| Compound | Space group | Functional | net magnetization [μB/atom] |
|---|---|---|---|
| BiGa2Se4 | P4/nnc | HSE06+D3 | 0.00 |